According to r2SCAN, Pd4Zr3P4 [Pm, monoclinic] has a convex hull distance ΔE_hull of 12 meV atom⁻¹, a cohesive energy (E_coh) of 5.34 eV per atom, a N(E_F) of 0.11 per eV per atom, a Sommerfeld constant without mass enhancement of 2.9 mJ/(mol K²) and a density of 7.36 g/cm^3.
According to r2SCAN, Pd6Ba2BSb [R-3m, rhombohedral] has a convex hull distance ΔE_hull of 34 meV atom⁻¹, a cohesive energy (E_coh) of 4.36 eV per atom, a N(E_F) of 0.44 per eV per atom, a Sommerfeld constant without mass enhancement of 10.4 mJ/(mol K²), a density of 8.42 g/cm^3 and a ΔH_f (incl. SOC) of -0.616 eV per atom.
According to r2SCAN, Al7Ag2Sr3 [R-3m, rhombohedral] has a convex hull distance ΔE_hull of 9 meV atom⁻¹, a cohesive energy (E_coh) of 3.31 eV per atom, a N(E_F) of 0.40 per eV per atom, a Sommerfeld constant without mass enhancement of 11.4 mJ/(mol K²) and a density of 4.23 g/cm^3.
At the r2SCAN+U level, Fe3NbP6O24 [R3, rhombohedral] shows a convex hull distance ΔE_hull of 119 meV atom⁻¹, a N(E_F) of 0.26 per eV per atom, a Sommerfeld constant without mass enhancement of 21.1 mJ/(mol K²) and a density of 2.99 g/cm^3.
At the r2SCAN level, FeCeLi2H8 [P2/m, monoclinic] shows a convex hull distance ΔE_hull of 56 meV atom⁻¹, a cohesive energy (E_coh) of 2.89 eV per atom, a N(E_F) of 0.16 per eV per atom, a Sommerfeld constant without mass enhancement of 4.6 mJ/(mol K²) and a density of 3.49 g/cm^3.
At the r2SCAN level, Sn3Ru2 [Pcca, orthorhombic] shows a convex hull distance ΔE_hull of 0.0 meV atom⁻¹, a cohesive energy (E_coh) of 4.63 eV per atom, a N(E_F) of 0.04 per eV per atom, a Sommerfeld constant without mass enhancement of 0.40 mJ/(mol K²), a density of 9.69 g/cm^3 and a ΔH_f (incl. SOC) of -0.147 eV per atom.
According to r2SCAN, InPtPdLa [P-6m2, hexagonal] has a convex hull distance ΔE_hull of 13 meV atom⁻¹, a cohesive energy (E_coh) of 4.98 eV per atom, a N(E_F) of 0.45 per eV per atom, a Sommerfeld constant without mass enhancement of 4.24 mJ/(mol K²), a density of 10.44 g/cm^3 and a ΔH_f (incl. SOC) of -0.934 eV per atom.
At the r2SCAN level, PtPdLaSi [P4/nmm, tetragonal] shows a convex hull distance ΔE_hull of 105 meV atom⁻¹, a cohesive energy (E_coh) of 5.60 eV per atom, a N(E_F) of 0.48 per eV per atom, a Sommerfeld constant without mass enhancement of 4.48 mJ/(mol K²), a density of 9.48 g/cm^3 and a ΔH_f (incl. SOC) of -0.974 eV per atom.
According to r2SCAN, YIn [Cmcm] has a convex hull distance ΔE_hull of 0.0 meV atom⁻¹, a cohesive energy (E_coh) of 3.88 eV per atom, a N(E_F) of 0.62 per eV per atom, a Sommerfeld constant without mass enhancement of 2.90 mJ/(mol K²) and a density of 5.97 g/cm^3.
At the r2SCAN level, In3RhLa8 [P63mc, hexagonal] shows a convex hull distance ΔE_hull of 0.0 meV atom⁻¹, a cohesive energy (E_coh) of 4.22 eV per atom, a N(E_F) of 0.42 per eV per atom, a Sommerfeld constant without mass enhancement of 11.8 mJ/(mol K²) and a density of 6.79 g/cm^3.
At the r2SCAN+U level, CaLaFe2O6 [P21/m] shows a convex hull distance ΔE_hull of 8 meV atom⁻¹, a N(E_F) of 0.05 per eV per atom, a Sommerfeld constant without mass enhancement of 1.3 mJ/(mol K²) and a density of 5.57 g/cm^3.
According to r2SCAN, Ca4MgSn3 [I4/mcm] has a convex hull distance ΔE_hull of 13 meV atom⁻¹, a cohesive energy (E_coh) of 3.18 eV per atom, a N(E_F) of 0.84 per eV per atom, a Sommerfeld constant without mass enhancement of 15.84 mJ/(mol K²), a density of 3.93 g/cm^3 and a ΔH_f (incl. SOC) of -0.710 eV per atom.
At the r2SCAN level, Ta5WAs2 [Immm] shows a convex hull distance ΔE_hull of 99 meV atom⁻¹, a cohesive energy (E_coh) of 6.98 eV per atom, a N(E_F) of 0.63 per eV per atom, a Sommerfeld constant without mass enhancement of 11.84 mJ/(mol K²), a density of 14.56 g/cm^3 and a ΔH_f (incl. SOC) of -0.303 eV per atom.
According to r2SCAN, AlErGe [Cmcm, orthorhombic] has a convex hull distance ΔE_hull of 0.0 meV atom⁻¹, a N(E_F) of 0.25 per eV per atom, a Sommerfeld constant without mass enhancement of 1.77 mJ/(mol K²) and a density of 7.51 g/cm^3.
According to r2SCAN, Ni4ZrSc2Ge2Si2 [Immm, orthorhombic] has a convex hull distance ΔE_hull of 0.0 meV atom⁻¹, a cohesive energy (E_coh) of 5.35 eV per atom, a N(E_F) of 0.48 per eV per atom, a Sommerfeld constant without mass enhancement of 12.4 mJ/(mol K²) and a density of 6.47 g/cm^3.
According to r2SCAN, ZnPt5Sc4 [P4/mmm, tetragonal] has a convex hull distance ΔE_hull of 25 meV atom⁻¹, a cohesive energy (E_coh) of 5.79 eV per atom, a N(E_F) of 0.47 per eV per atom, a Sommerfeld constant without mass enhancement of 11.1 mJ/(mol K²), a density of 11.92 g/cm^3 and a ΔH_f (incl. SOC) of -1.158 eV per atom.